Computed values

LaYMn2Si2 (P4mm, #99) / DFT (r2SCAN) / average net Bader charge per La atom 1.18 e / average net Bader charge per Y atom 1.49 e / average net Bader charge per Mn atom 0.32 e / average net Bader charge per Si atom -1.65 e
NiAu3In8 (Pm-3m, #221) / PET-OMAD-S (machine-learned potential) / compression modulus 72 GPa
MgZnSi2As4 (I-4, #82), Ag-on-Zn substitution (Ag_Zn) / the study of a defect (r2SCAN, against HSE06's band edges, with one trapped carrier's self-interaction removed) / energy of formation of the defect with the Fermi energy at the gap centre, in the growth limit that favours it 0.32 eV / formation energy of the defect on its preferred site (Fermi level at midgap, most favourable chemical potentials) 0.32 eV
CaLa2HfO6 (R3, #146), vanadium-on-Hf substitution, 1 in 4 / r2SCAN+D3(BJ)-ATM / total spin moment per cell 1 Bohr magnetons / largest local magnetic moment (spin contribution) 0.828 Bohr magnetons
Rb2HfCl2I4 (C2/m, #12), -0.5% uniaxial strain along [100] / DFT (r2SCAN) / computed minimum direct band gap 2.748 eV
NaRhZrO4 (Imma), Er on Na's site, in the growth that favours it most / r2SCAN with HSE06 band edges (remark: further charges may be stable) / formation energy for EF in the middle of the band gap 1.77 eV
ZnCO3 (Pnma) / DFT (r2SCAN) / mean Bader atomic volume of zinc 8.8 Å3 / mean Bader atomic volume of carbon 2.8 Å3 / mean Bader atomic volume of oxygen 12.2 Å3
CsKLi2ZrTe4 (P2) / hybrid DFT (HSE06) / cell volume per atom 37.4 Å^3/atom
CuInHfTe3 (Cmcm, #63) / r2SCAN+rVV10 / energy above the convex hull 70 meV per atom / crystal binding energy relative to isolated atoms 4.06 eV/atom / density 7.61 g/cm^3 / formation energy with SOC -0.557 eV/atom
Mn2Sb3O6Cl (P2/c) / r2SCAN+U+rVV10 / in-plane effective electron mass m*e,∥ 0.62 mₑ / electron effective mass for density of states calculations 0.93 mₑ / conduction band effective density of states Nc at 300 K 2.3e+19 cm⁻³ / gap to the next-higher conduction band in the same spin channel 0.09 eV / hole effective mass mh* 6.0 mₑ / in-plane effective mass of holes 9.0 mₑ
SrPbTeO6 (P312) / TASK / hole effective mass (harmonic mean over directions) 4.813 mₑ
AsIO5 (Cc, #9) / DFT (r2SCAN) / me* (2° from [10−1]) 0.40 mₑ / electron mass parallel to the b-axis 0.94 mₑ / me* (4° from [101]) 2.5 mₑ